First-principles data

NaTb(SO4)2·H2O (space group P3121) was studied in r2SCAN (remark: has imaginary modes), where its ε_∞ equals 2.56, its refr. index equals 1.60, its birefringence δ equals 0.055, its reflectivity below the band gap equals 0.053, its optical polarizability equals 14.0 Å³ per formula unit and its highest polar LO phonon frequency equals 3805 1/cm.
Within r2SCAN+rVV10, Li3CoTa2O8(001) (space group C2/m) (ISPIN = 1) is found to have a surface ionization energy of 4.8 eV.
Within HSE06, KN2SO2F5 (space group P21/m) is found to have a calculated lowest direct bandgap of 5.54 eV and a calculated E_g^SOC of 5.49 eV.
Within r2SCAN, Y2RuPtAl4 (space group Amm2) is found to have a reflectivity at 450 nm of 49 %, a reflectivity at 550 nm of 51 %, a reflectivity at 633 nm of 55 % and a reflectivity at 650 nm of 56 %.
Within r2SCAN+SOC, Cu2CdSiSe3S (space group Cm) (remark: The undoped crystal's own electrons and holes change the coefficient by 10 μV/K or more up to 10¹⁸ per cm³ at 900 K, and the second set's often at heavier doping and lower temperature too. Those values hang on the gap, and on giving electrons and holes the same relaxation time. r2SCAN usually makes a gap too narrow. HSE06 gives these bands a gap of 1.64 eV) is found to have a S_undoped(600 K) with DOS scattering of -729 μV/K and a S_undoped(900 K) with DOS scattering of -465 μV/K.
Within r2SCAN+rVV10, amorphous B68H27N5 (ρ = 1.881 g/cm³) (remark: a learned potential made the glass; the alloy has partly unmixed; this method failed its lab check; its conductivities tend to be low) is found to have a thermal conductivity at 600 K from Allen-Feldman theory of 1.24 W/(m K).
Within r2SCAN, Ac2B4O9 (space group P-1) is found to have a volume of 11 A^3/atom.
CrCoPt6 (space group P4/mmm) was studied in r2SCAN, where its magnetic moment per atom equals 0.0 μB/atom.